Computed values

Within r²SCAN, BaSr4Mg (space group P4/mmm) is found to have a volume of the conventional unit cell of 310.9 Å³ and a number of atoms in the cell of 6.